{"compound": "monoclinic ZrO2", "space_group": "P2_1/c", "system": "Sr-on-Zr substitution adjacent to a Si-on-Zr substitution", "method": "DFT-HSE06", "remark": "a level of Si_Zr–Sr_Zr may be missing", "spin magnetic moment in the -2 charge state [Bohr magnetons]": 0}
{"compound": "zircon-type ZrSiO4", "system": "P-on-Si substitution adjacent to a La-on-Zr substitution", "method": "DFT-HSE06", "spin magnetic moment in the +1 charge state [Bohr magnetons]": 1, "spin magnetic moment in the 0 charge state [Bohr magnetons]": 0, "spin magnetic moment in the -2 charge state [Bohr magnetons]": 0}
{"compound": "wurtzite GaN", "space_group": "P63mc", "system": "In on Ga's site next to O on N's site", "method": "DFT-HSE06", "spin magnetic moment in the +1 charge state [Bohr magnetons]": 0}
{"compound": "4H-SiC", "system": "native C interstitial adjacent to a Si antisite on the C site", "method": "DFT-HSE06", "spin magnetic moment in the 0 charge state [Bohr magnetons]": 0}